Simulation summary

When W2CuAl (Pmmm) is calculated with PET-OMAD-S (machine-learned potential), the volume of the unit cell (Z = 1) is 57.70 Å³.
We ran r²SCAN on monoclinic Nb2O6Sc (P2_1/c, No. 14) and found that its unit cell volume is 213.8 Å³ and its number of formula units Z is 2.
We ran HSE06 on rhombohedral scandium zirconate (R-3, No. 148) and found that its unit cell volume (hexagonal axes, 114 atoms) is 1322 Å³.
We ran r²SCAN on tetragonal Ir4Mg8Sr (I4/mmm, No. 139) and found that its volume of the unit cell (26 atoms) is 484.9 Å³ and its volume per atom is 18.65 Å³.
We ran MACE-MPA-0 (machine-learned potential) on hexagonal BNi6Sn2 (P-62m, No. 189) and found that its cell volume V (9 atoms) is 113.2 Å³ and its volume per atom is 12.58 Å³.
We ran r²SCAN on rhombohedral Pd4Sb (R-3m, No. 166) and found that its unit-cell volume (hexagonal axes, Z = 12) is 957.0 Å³.
When tetragonal niobium diarsenide (I4/mmm, No. 139) is calculated with r2SCAN+rVV10, the unit cell volume is 99.66 Å³, the number of formula units Z is 2 and the volume per atom is 16.61 Å³.
We ran PET-OMAD-S (machine-learned potential) on Hf2CS MAX phase (P63/mmc) and found that its unit cell volume (8 atoms) is 115.9 Å³.
We ran HSE06+D3 on orthorhombic phosphoryl tribromide (Pnma, No. 62) and found that its volume of the unit cell (20 atoms) is 546.8 Å³.
We ran r2SCAN+rVV10 on Cs2ZrCl8 (C2/m) and found that its unit cell volume (22 atoms) is 720.5 Å³ and its volume per atom is 32.75 Å³.
We ran r²SCAN on Pt5Ge (C2/m) and found that its unit-cell volume (24 atoms) is 367.7 Å³.
We ran GGA-PBEsol on rhombohedral Ag3Ni3O4 (R-3m, No. 166) (remark: doubtful) and found that its conventional cell volume (hexagonal axes, 30 atoms) is 405.7 Å³ and its volume per atom is 13.52 Å³.
We ran PET-OMat-S (machine-learned potential) on CsScSeTe (R3m) and found that its unit cell volume (hexagonal axes, Z = 3) is 396.6 Å³.
We ran PBEsol, at 300 K with vibrations, on the crystal relaxed again in that on GdFeO3-type O3TiY and found that its volume of the conventional unit cell is 227.8 Å³ and its number of formula units Z is 4.
When CuS2 (Pnnm) is calculated with GGA-PBE, the unit-cell volume is 100.3 Å³ and the number of atoms in the cell is 6.
We ran MACE-MPA-0 (machine-learned potential) on fluorite-type mercury difluoride and found that its unit cell volume is 182.3 Å³ and its number of formula units Z is 4.
We ran PET-OMAD-S (machine-learned potential) on monoclinic CdMg3SSe2Te (Cm, No. 8) and found that its volume of the unit cell is 436.2 Å³ and its number of atoms in the cell is 16.
We ran Stillinger-Weber (force field) on Zn4Te3Se (P-43m) and found that its unit cell volume is 215.1 Å³ and its number of formula units Z is 1.
When tetragonal Ge2MgPdSr (I-4m2, No. 119) is calculated with HSE03, the unit-cell volume (10 atoms) is 209.0 Å³.
We ran r²SCAN on monoclinic AgCuS4 (P2/c, No. 13) and found that its cell volume is 232.8 Å³, its number of formula units Z is 2 and its volume per atom is 19.40 Å³.
When half-Heusler lanthanum platinum bismuthide is calculated with SevenNet-0+D3(BJ) (machine-learned potential), the cell volume V (12 atoms) is 325.9 Å³.
When In2GaAlS6 (Cm) is calculated with MACE-MPA-0 (machine-learned potential), the volume of the conventional unit cell is 464.8 Å³, the number of formula units Z is 2 and the volume per atom is 23.24 Å³.
When hexagonal Ba4F14Fe3 (P-62m, No. 189) is calculated with PBE+U, the cell volume is 342.1 Å³ and the number of formula units Z is 1.
When tetragonal AlCo2Nb (P4/mmm, No. 123) is calculated with r²SCAN, the volume of the conventional unit cell (Z = 1) is 52.76 Å³.
When trigonal As2SrZn2 (P-3m1, No. 164) is calculated with PET-OMAD-S (machine-learned potential), the cell volume V (Z = 1) is 109.1 Å³.
When Cs2LiNd(BO3)2 (Pbcm) is calculated with r²SCAN, the volume of the unit cell (48 atoms) is 745.0 Å³ and the volume per atom is 15.52 Å³.
When trigonal Br6CsSbSn (P312, No. 149) is calculated with MACE-MPA-0 (machine-learned potential), the volume of the conventional unit cell is 419.0 Å³ and the number of atoms in the cell is 9.
We ran r²SCAN on orthorhombic Ag2LaNi3 (Cmmm, No. 65) and found that its unit-cell volume (Z = 2) is 200.7 Å³ and its volume per atom is 16.73 Å³.
When hexagonal rhenium tetraboride (P6_3/mmc, No. 194) is calculated with LDA, the conventional cell volume is 77.90 Å³, the number of formula units Z is 2 and the volume per atom is 7.790 Å³.
We ran r²SCAN on tetragonal As3NiRh4Sr2 (P-4m2, No. 115) and found that its unit cell volume (10 atoms) is 181.3 Å³.
When monoclinic Bi2Ir3Ta3 (Cm, No. 8) is calculated with r2SCAN+rVV10, the volume of the conventional unit cell is 3264 Å³ and the number of atoms in the cell is 160.
When PtIrF8 (C2) is calculated with GGA-PBE, the conventional cell volume is 277.0 Å³ and the number of formula units Z is 2.